{"compound": "BaBiS2F", "space_group": "P4/nmm", "method": "r2SCAN+rVV10 shifted to the HSE06 gap", "calculated E_onset − Eg [eV]": 0.01, "direct absorption edge (α = 10 μm⁻¹) [eV]": 1.81, "ideal PCE at 0.5 μm absorber thickness (direct transitions only) [%]": 33.1}
{"compound": "Sr6Pt11Sn12", "space_group": "Ibam", "method": "r2SCAN", "formation energy [eV atom⁻¹]": -0.9}
{"compound": "Fr2TcF6", "space_group": "Fm-3m", "method": "r2SCAN", "energy separation to the next valence band of the same spin [eV]": 0.00, "separation of the valence-band edges of the two spin channels [eV]": 2.81}
{"compound": "LaIrP", "space_group": "I4_1md", "method": "PBEsol + spin-orbit coupling", "high-energy cut-off of the phonon spectrum [meV]": 43}